monoclinic Sc2Si2O7(010) on top of tetragonal MgSiAs2(110)
functional: r²SCAN+rVV10 with HSE06 band edges
E_v(film) - E_v(substrate): -3.59 eV
E_c(film) - E_c(substrate): 1.04 eV

cubic MgAl2O4(110) on top of tetragonal AlGaAs2(112) [zincblende (110)]
functional: r²SCAN+rVV10 with HSE06 band edges
E_v(film) - E_v(substrate): -3.91 eV
E_c(film) - E_c(substrate): 1.61 eV

cubic La2O3(110) on top of cubic SiC2N4(110)
functional: r²SCAN+rVV10 with HSE06 band edges
E_v(film) - E_v(substrate): 0.98 eV
E_c(film) - E_c(substrate): 0.32 eV

cubic CdTe(100) on top of pyrite-type RuTe2(100)
functional: r²SCAN+rVV10 with HSE06 band edges
E_v(film) - E_v(substrate): 0.18 eV
E_c(film) - E_c(substrate): 0.77 eV

cubic SrCl2(111) on top of tetragonal InGaSb2(100) [zincblende (110)]
functional: r²SCAN+rVV10 with HSE06 band edges
E_v(film) - E_v(substrate): -3.68 eV
E_c(film) - E_c(substrate): 2.86 eV

Pnma Ca2Si(100) on Pnma SrCaSi(100)
functional: r²SCAN+rVV10 with HSE06 band edges
E_v(film) - E_v(substrate): 0.208 eV
E_c(film) - E_c(substrate): 0.0430 eV

cubic RbF(100) on top of cubic PbTiO3(100)
functional: r²SCAN+rVV10 with HSE06 band edges
E_v(film) - E_v(substrate): -3.43 eV
E_c(film) - E_c(substrate): 1.61 eV

tetragonal CuAlSe2(110) on top of monoclinic PbTi3O7(100)
functional: r²SCAN+rVV10 with HSE06 band edges
E_v(film) - E_v(substrate): 0.99 eV
E_c(film) - E_c(substrate): 0.02 eV